Simulation summary

MACE-MPA-0 (machine-learned potential) run on tetragonal ZrOS finished: cell volume = 83.56 Å³, number of formula units Z = 2
GGA-PBEsol run on cubic InMnCu2 [Fm-3m, #225] finished: cell volume = 226.1 Å³, number of atoms in the cell = 16
HSE06+D3 run on tetragonal GaBeAsI [I-4m2, #119] finished: cell volume (16 atoms) = 380.3 Å³
r²SCAN run on Ta4N5 [I4/m] finished: cell volume = 200.9 Å³, number of formula units Z = 2, volume per atom = 11.16 Å³
r2SCAN+rVV10 run on monoclinic Mo3S7 [Cm, #8] finished: cell volume = 3176 Å³, number of formula units Z = 16
r²SCAN run on tetragonal AgRuMn2 [I4/mmm, #139] finished: cell volume (8 atoms) = 117.8 Å³
r²SCAN run on τ-Al3Co20B6 finished: cell volume = 1124 Å³, number of formula units Z = 4
r²SCAN run on orthorhombic Ru5Ta2As [Pbam, #55] finished: cell volume (Z = 2) = 232.7 Å³, volume per atom = 14.54 Å³
r²SCAN run on monoclinic KErS2O8 [P2_1/c, #14] finished: cell volume (Z = 4) = 627.8 Å³
r²SCAN run on trigonal HgMg2Te3 [P3m1, #156] finished: cell volume = 205.7 Å³, number of atoms in the cell = 6
r²SCAN run on orthorhombic AuNi2Ca2 [Immm, #71] finished: cell volume = 192.2 Å³, number of formula units Z = 2
GGA-PBE run on cubic TiSiO4 [F-43m, #216] finished: cell volume = 501.6 Å³, number of atoms in the cell = 24
r2SCAN+rVV10 run on Mg3Sn4GeO8 [Pm] finished: cell volume (Z = 1) = 252.4 Å³
r²SCAN run on trigonal AlFe8Sc3 [P3m1, #156] finished: cell volume (Z = 1) = 170.0 Å³
LDA run on GeIn2S2Te2 [R3m] finished: cell volume (hexagonal axes, Z = 3) = 506.3 Å³
LDA run on 2H-WS2 [P63/mmc] finished: cell volume = 101.4 Å³, number of formula units Z = 2, volume per atom = 16.91 Å³
GGA-PBE run on monoclinic GaAl3B2P6 [Pm, #6] finished: cell volume = 210.7 Å³, number of atoms in the cell = 12
OFR2 run on cubic ZrB12 [Fm-3m, #225] finished: cell volume = 406.8 Å³, number of atoms in the cell = 52
r²SCAN run on monoclinic Al2Cu2SeS3 [C2, #5] finished: cell volume = 305.9 Å³, number of formula units Z = 2
r²SCAN run on orthorhombic Ti2Ba2GeO8 [Cmm2, #35] finished: cell volume = 843.4 Å³, number of atoms in the cell = 52
r²SCAN run on Ta3In [Pm-3n] finished: cell volume (Z = 2) = 148.7 Å³, volume per atom = 18.59 Å³
r²SCAN run on monoclinic Zn3Ge3N4 [P2, #3] finished: cell volume = 653.5 Å³, number of atoms in the cell = 50, volume per atom = 13.07 Å³
LDA run on trigonal ScInNP [P3m1, #156] finished: cell volume = 74.89 Å³, number of formula units Z = 1
GGA-PBEsol run on orthorhombic WTi [Cmmm, #65] finished: cell volume (4 atoms) = 62.52 Å³